First-principles data

We ran r²SCAN+rVV10 on CdZn2TeSe2 in #36 and found that its density is 5.62 g cm⁻³, its E_compound − E_competing phases is 31 meV per atom and its energy of cohesion is 2.79 eV per atom.
When CB electrons in topaz (Al2SiO4F2) is calculated with HSE06+SOC, the maximum PF/τ at room temperature is 2.8 ×10¹⁰ W/(m K² s), the maximum PF/τ at 600 K is 7.8 ×10¹⁰ W/(m K² s) and the maximum PF/τ at 900 K is 14 ×10¹⁰ W/(m K² s).
When Pnma NiSi(001) on I4/mmm CaO2(001) is calculated with r²SCAN+rVV10 with HSE06 band edges (remark: this method failed a lab check: a barrier's change between two metals on one substrate), the n-SBH is 4.29 eV and the p-SBH is 0.822 eV.
We ran r²SCAN+U on α-MnO2 (at 300 K) and found that its cubic anharmonic force as a percentage of the harmonic force at classical thermal displacements is 13, its percentage of the inverse lifetime of heat-carrying phonons due to four-phonon collisions is 2 and its wave-like tunneling share of κL in percent is 0.00.